Calculated properties

We ran r2SCAN+U on Mo4O4(PO4)5 in Cc and found that its effective mass of holes in the a direction is 4.8 mₑ and its b-axis hole effective mass is 20 mₑ.
We ran r2SCAN+rVV10 on C<sub>22</sub>H<sub>14</sub>N<sub>2</sub> in P-1 and found that its m<sub>h</sub>* (2° from b) is 3.2 mₑ, its hole effective mass at 5° from the normal to the bc plane is 5.5 mₑ and its m<sub>h</sub> at 12° to [001] is 33 mₑ.
When Sn<sub>2</sub>In<sub>2</sub>CsBr<sub>7</sub> in Imm2 is calculated with r2SCAN+rVV10, the effective mass of holes in the a direction is 0.19 mₑ and the hole effective mass along c is 1.3 mₑ.
When Lu<sub>4</sub>Te<sub>4</sub>O<sub>26</sub>S<sub>4</sub> in P-1 is calculated with DFT (r2SCAN), the m<sub>h</sub> at 5° to the (001) plane normal is 4.9 mₑ, the hole effective mass at 8° from the normal to the bc plane is 9.2 mₑ and the m<sub>h</sub>* (8° from b) is 22 mₑ.
When Cr<sub>4</sub>AlPdS<sub>8</sub> in I-4m2 is calculated with DFT (r2SCAN), the ab-plane hole mass is 1.9 mₑ and the hole effective mass along c is 3.6 mₑ.
We ran DFT (r2SCAN) on Rb3K(TeO3)2 in P-3m1 and found that its ab-plane hole mass is 12 mₑ and its hole effective mass along c is 7.4 mₑ.
We ran r2SCAN+rVV10 on SnAl<sub>2</sub>BaS<sub>6</sub> in C2/c and found that its m*<sub>h</sub> (22° off [101]) is 2.4 mₑ, its m*<sub>h</sub> (12° off [10−1]) is 3.4 mₑ and its b-axis hole effective mass is 3.6 mₑ.
When Co<sub>3</sub>AsO<sub>8</sub> in C2/m is calculated with r2SCAN+U, the m*<sub>h</sub> (25° off [101]) is 3.0 mₑ, the m*<sub>h</sub> (10° off [10−1]) is 4.1 mₑ and the b-axis hole effective mass is 4.6 mₑ.
We ran DFT (r2SCAN) on InAg<sub>5</sub>F<sub>8</sub> in C2/m and found that its b-axis hole effective mass is 4.2 mₑ and its m<sub>h</sub> at 4° to [001] is 22 mₑ.
When Cs3KBr4 in Cmmm is calculated with r2SCAN+rVV10, the b-axis hole effective mass is 2.3 mₑ, the effective mass of holes in the a direction is 2.9 mₑ and the hole effective mass along c is 3.0 mₑ.
When cristobalite-type BAsO<sub>4</sub> is calculated with DFT (r2SCAN), the ab-plane hole mass is 3.5 mₑ and the hole effective mass along c is 2.5 mₑ.
We ran r2SCAN+rVV10 on C<sub>14</sub>H<sub>6</sub>S<sub>4</sub> in C2/c and found that its b-axis hole effective mass is 0.82 mₑ and its hole effective mass along c is 36 mₑ.
When Co<sub>19</sub>Zn<sub>5</sub>O<sub>32</sub> in R3m is calculated with r2SCAN+U, the ab-plane hole mass is 19 mₑ.
When SrS<sub>3</sub>O<sub>9</sub> in P2<sub>1</sub> is calculated with DFT (r2SCAN), the m<sub>h</sub> at 14° to the (001) plane normal is 8.6 mₑ, the b-axis hole effective mass is 13 mₑ and the effective hole mass along a direction 14° from the a axis is 18 mₑ.
We ran r2SCAN+U on LiMnC<sub>2</sub>O<sub>6</sub> in P-1 and found that its m<sub>h</sub>* (11° from b) is 6.2 mₑ, its m*<sub>h</sub> (16° off [1−11]) is 13 mₑ and its m*<sub>h</sub> (11° off [10−1]) is 37 mₑ.
When Rb2SrPu2O7 in I4/mmm is calculated with DFT (r2SCAN), the ab-plane hole mass is 4.0 mₑ.